First-principles data

According to r2SCAN meta-GGA, Na6(CO3)2S in P-1 has a magnetic moment of 0.00 μB/formula unit. According to HSE06 hybrid DFT, Al3RuFe2 in P4/mmm (remark: doubtful: it relaxed to a cell whose proportions differ from the given one's by over 8%; other calculations of this phase find no net moment) has a net magnetic moment of 5.13 μB per formula unit. According to r2SCAN meta-GGA, Re3TaHf2 in P4_332 has a magnetic moment per formula unit of 0.00 μB. At the rev-vdW-DF2 level, AlCo3Mn2 in Cmmm shows a total spin moment of 8.04 μB per formula unit. At the r²SCAN+U level, Li6Mn9O20 in P-1 shows a net magnetic moment per formula unit of 15.00 μB. At the r²SCAN+rVV10 level, IrLaGe in P4/nmm shows a total spin moment of 0.00 μB per formula unit. At the r²SCAN+U level, MgMnC2O6 in R-3 shows a net moment per formula unit of 0.00 μB. At the r²SCAN+rVV10 level, Rh2ZnSiS6 in Imm2 shows a total magnetic moment per formula unit of 0.00 μB. At the HSE06 hybrid DFT level, MnCo in Pm-3m shows a magnetic moment per formula unit of 5.72 μB. At the r2SCAN meta-GGA level, InCuBaS3 in Cmcm shows a magnetic moment of 0.00 μB per formula unit. At the revPBE level, L10 PdCo shows a magnetic moment of 2.31 μB/formula unit. At the optB88-vdW level, ZnAgRuV in F-43m (remark: another spin order may be lower) shows a total spin moment of 1.17 μB per formula unit.